Calculations on B2 RhAl (space group Pm-3m) with DFT-PBEsol yield a λ of 0.117 and a mean free path of electrons at 300 K of 55.93 nm. With DFT-PBEsol, we obtain for rock-salt ZrN (space group Fm-3m) (+1.5% uniaxial strain along [110]) a λ of 0.701 and a mean free path of electrons at 300 K of 5.931 nm. Measurements on unstrained ZrN (Fm-3m) find an electron–phonon coupling constant of 0.67. Calculations on hcp Zn (space group P63/mmc) (+1.5% biaxial strain in the (11-20) plane) with DFT-PBEsol yield a λ of 0.568 and a mean free path of electrons at 300 K of 13.11 nm. When unstrained Zn (P63/mmc) is measured, the electron–phonon coupling constant is 0.37. With DFT-PBEsol, we obtain for B32 lithium aluminide a λ of 0.280 and a mean free path of electrons at 300 K of 12.31 nm. With DFT-PBEsol, we obtain for L12 YPt$_{3}$ a λ of 0.280 and a mean free path of electrons at 300 K of 10.73 nm. With DFT-PBEsol, we obtain for W3Ag (space group Pm-3m) a λ of 0.453 and a mean free path of electrons at 300 K of 7.242 nm. With DFT-PBEsol, we obtain for C54 niobium disilicide (space group Fddd) a λ of 0.367 and a mean free path of electrons at 300 K of 8.273 nm. With DFT-PBEsol, we obtain for sodium (space group Im$\bar{3}$m) (pressurized to 2 GPa) a λ of 0.112 and a mean free path of electrons at 300 K of 70.05 nm. Measurements on Na (Im-3m) at ambient pressure find an electron–phonon coupling constant of 0.16 (empirical, from tunnelling, Tc and specific heat).